## Cs4MnS4 (space group P2/m, no. 10)
r2SCAN results
net magnetic moment: 0.00 μB/formula unit

## Ge4SeS3 (space group P-1, no. 2)
r2SCAN+rVV10 results
net moment per formula unit: 0.00 μB

## ScWCu2C (space group P4/nmm, no. 129)
r2SCAN results
magnetic moment: 0.00 μB per formula unit

## TlGaTe2 (space group I4/mcm, no. 140)
r2SCAN results
magnetic moment: 0.00 μB/formula unit